Calculated properties

DFT-r2SCAN predicts that La3MgIr2 (space group Ibam) has an electric field gradient Vzz at Mg of -3.50 ×10²¹ V/m², a (Vxx − Vyy)/Vzz at the Mg site of 0.09, a size of the Mg NMR quadrupolar coupling CQ of 16.8 MHz and a highest pure quadrupole resonance frequency of magnesium of 5.04 MHz.
r2SCAN+rVV10 gives PuH2Cl8 (space group P-1) a volume magnetization μ0M of 0.086 T.